- MoPt3 in P4/mmm, No. 123: optB88-vdW (remark: doubtful: it includes the strain energy of another functional's geometry) formation energy -0.24 eV per atom
- C44H34N2Se6 in P-1: LDA (remark: doubtful: it includes the strain energy of another functional's geometry) formation energy 0.02 eV per atom
- FePt5Ga2 in Cmmm, No. 65: r²SCAN formation energy -0.50 eV per atom
- SrAl2Te4 in I422: HSE06 formation energy -0.99 eV per atom
- CsLiCdO2 in C2/m: r²SCAN formation energy -1.47 eV per atom
- Mo2Ag2NiAl3 in P4mm, No. 99: LDA (remark: doubtful: it includes the strain energy of another functional's geometry) formation energy 0.08 eV per atom
- VRuB2 in Pmc21, No. 26: r²SCAN formation energy -0.53 eV per atom
- Rb2Sc2P2S in I4/mmm, No. 139: WC (remark: doubtful: it includes the strain energy of another functional's geometry) formation energy -1.11 eV per atom
- NaY2Se3 in Immm, No. 71: r²SCAN formation energy -1.99 eV per atom
- BaIrIn2 in Cmcm, No. 63: r²SCAN formation energy -0.50 eV per atom
- Sc2BiSbO8 in Cmmm: LDA formation energy -2.52 eV per atom
- Na4TcO5 in P-1, No. 2: r²SCAN formation energy -1.77 eV per atom
- CuCd2GaTe4 in I-4: HSE06 formation energy -0.50 eV per atom
- RbKIn2PbSn in Imm2, No. 44: MS-PBEl formation energy -0.23 eV per atom
- Ba2Mo2CO5 in P4/mmm, No. 123: MS-PBEl formation energy -1.85 eV per atom
- TiCo5Bi in P3: r²SCAN formation energy -0.06 eV per atom
- Y8AsP3Sb4 in I4/mmm: vdW-DF-C09 (remark: doubtful: it includes the strain energy of another functional's geometry) formation energy -1.39 eV per atom
- Li2GeSeTe in P21/m, No. 11: SevenNet-0 (machine-learned potential) formation energy -0.71 eV per atom
- Cr3Si-type Mo3Al: optB86b-vdW formation energy -0.23 eV per atom
- MgSnSb2 in I-42d: BEEF-vdW formation energy -0.14 eV per atom
- K2FeO3 in Cmcm, No. 63: r2SCAN+U formation energy -1.60 eV per atom
- ordered BaCu2Sn0.5Ge1.5 in P-4m2, No. 115: r²SCAN formation energy -0.30 eV per atom
- Ti3Fe3GaGe2 in P-62m, No. 189: r²SCAN formation energy -0.44 eV per atom
- YThN2 in P4/mmm, No. 123: r²SCAN formation energy -1.82 eV per atom
- Sr2V0.467Co0.533O4 in I4/mmm, No. 139, randomly mixed alloy: r2SCAN+U (remark: One of its two starts of the spins gave no result, and may have been far lower, so its energies are only upper limits) formation energy -2.68 eV per atom
- Zn3Ga in P63/mmc, No. 194: r²SCAN formation energy 0.07 eV per atom
- PbSnTe2 in R-3m: r²SCAN formation energy -0.38 eV per atom
- IrSF in P42mc, No. 105: r2SCAN+rVV10 formation energy -0.87 eV per atom
- Tl2CuCl2Br2 in I4/mmm, No. 139: r²SCAN formation energy -0.91 eV per atom
- CuHg(SeO3)2 in P21/c: PBE0 formation energy -0.70 eV per atom
- C11H11NO6 in P-1, No. 2: r2SCAN+rVV10 formation energy -0.50 eV per atom
- Zn4In2As3I5 in Amm2: r2SCAN+rVV10 formation energy -0.49 eV per atom